Compound  Symmetry  Functional  Result
MgNaAs  F-43m  r²SCAN+rVV10  conventional cell volume (Z = 4) 271.4 Å³; volume per atom 22.62 Å³
NiLiP  P4/nmm  PBE  cell volume (6 atoms) 81.05 Å³
tetragonal lead titanate  P4mm  MS2  cell volume V 63.80 Å³; number of formula units Z 1
L12 AgPt3  Pm-3m  EAM (force field)  cell volume 60.25 Å³; number of formula units Z 1